Computed values

MnONH in R3m | r2SCAN+rVV10 | distance to the next valence band of its spin: 0.00 eV
K$_2$ZnSn in Cmcm | r2SCAN meta-GGA | mean electron mass: 0.80 electron masses
Y$_2$Ni$_4$Al$_3$ in Cmce | r2SCAN meta-GGA | volume: 15.7 Å³ per atom
ScSiIO$_6$ in P312 | r2SCAN meta-GGA (remark: doubtful: two programs disagree under PBEsol) | refractive index at 589 nm: 3.342 | extinction coefficient at 589 nm: 0.123